DFT results

| Compound | Symmetry | Functional | Width of hyperbolic range [eV] | Mean interband ε2 from 800 to 2500 nm |
|---|---|---|---|---|
| Ga9Rh2Ba | P6/mmm | DFT (r2SCAN) | 0.00 | 25 |
| Cu5Al2Si | Pbam | DFT (r2SCAN) | 0.00 | 45 |
| SrRh2Sn2 | I4/mmm | DFT (r2SCAN) | 0.00 | 25 |
| In17Ba2 | R-3m | DFT (r2SCAN) | 0.00 | 90 |
| InCa2 | Pnma | DFT (r2SCAN) | 0.00 | 30 |
| Ca2Ir2ZnAl3 | Cm | DFT (r2SCAN) | 0.00 | 31 |
| MgPtZn | Imma | DFT (r2SCAN) | 0.00 | 33 |
| LaCaBa2S4 | P2/m | r²SCAN+rVV10 | 0.00 | 0.66 |
| CuAgAl | P21/m | DFT (r2SCAN) | 0.00 | 26 |
| GaAg3La | Cmcm | DFT (r2SCAN) | 0.00 | 43 |
| CuGe3P4 | Pmn21 | DFT (r2SCAN) | 1.12 | 5.2 |
| Zn4Pt3MgLa2 | P-4m2 | DFT (r2SCAN) | 0.00 | 44 |
| Sn2InPtBa | Imm2 | DFT (r2SCAN) | 0.00 | 35 |
| PtTh | Cmcm | DFT (r2SCAN) | 0.00 | 31 |
| PdSr2 | Pnma | DFT (r2SCAN) | 0.00 | 33 |
| IrZr3 | Cmcm | DFT (r2SCAN) | 0.00 | 53 |
| Al2NiCa | Cmcm | DFT (r2SCAN) | 0.00 | 30 |
| Sn5Sc2 | Pmmn | DFT (r2SCAN) | 0.00 | 54 |
| Cu2YSb2O4Se2 | I4/mmm | r²SCAN+rVV10 | 0.55 | 5.7 |
| Zr4Mg3 | P63/m | DFT (r2SCAN) | 0.00 | 48 |
| Y6CTe5 | C2/m | r²SCAN+rVV10 | 0.00 | 8.1 |
| Zn2Cu3Y | P6/mmm | DFT (r2SCAN) | 0.00 | 40 |
| In5Pd3Ba | Cmcm | DFT (r2SCAN) | 0.00 | 46 |
| YMg2Cu2 | I4/mmm | DFT (r2SCAN) | 0.00 | 22 |